DFT results

Formula  Space group  Method  Electronic DOS at the Fermi energy [per eV per atom]
IrMg₂Si₂  P4/mbm  r²SCAN  0.13
NbMn  Pm-3m  r²SCAN  0.30